DFT results

LiErS2 in P-3m1 | HSE06 hybrid DFT (remark: 4f levels left out) | calculated band gap 2.75 eV
AgMn2GaS4 in Pmn21 | r2SCAN meta-GGA | magnetic moment 0.00 μB/atom
AuAg2Cd in P-3m1, trigonal | GGA-PBEsol | volume 17.4 Å³/atom
rhombohedral CsGeCl3 in R3m, rhombohedral | at 0 K, r²SCAN+rVV10 | largest clamped Pockels coefficient r 27.46 pm/V | clamped n³r in the best direction 211.7 pm/V | largest clamped n³r over the permittivity along the field 18.87 pm/V
YAlSi in Cmcm, orthorhombic, neutral Si vacancy defect, pure-element reservoirs, 36-atom supercell | GGA-PBE (remark: doubtful: it includes the strain energy of another functional's geometry) | formation energy 1.47 eV
beta-MoB2 in R-3m, rhombohedral | r2SCAN meta-GGA | formation energy -0.45 eV/atom [expt.: MoB2 (hexagonal, P6/mmm): formation enthalpy -96.2 kJ/mol, or -0.332 eV/atom (298 K)]
Li6Cd5 in Ibam, orthorhombic | GGA-PBEsol | formation energy -0.18 eV/atom
KClO4·H2O in P1, triclinic | r²SCAN+rVV10 | density 2.36 g/cm³ | energy above competing phases 37 meV/atom | cohesive energy 3.21 eV/atom
ordered Nb0.5Ta0.5Mo in Fm-3m, cubic | DFT-LDA | formation energy -0.17 eV/atom
B(iPr)(N(C)CC(F)(F)F)2, 450 °C | B3LYP-D3(BJ) | reaction energy on oxide -0.72 eV
K3AuPo2 in R-3c, rhombohedral | HSE06 hybrid DFT | calculated band gap 2.23 eV
gahnite (ZnAl2O4), ε_[001] = +1.6%, uniaxial | GGA-PBEsol | density 4.564 g/cm³ | mean distance to the nearest neighbour 1.920 Å | shortest distance from O to its first shell of neighbours 1.915 Å | longest distance from O to its first shell of neighbours 1.953 Å | mean transverse strain -0.555 % [expt.: unstrained ZnAl2O4 (gahnite, Fd-3m): density 4.62 g/cm³ (298 K)]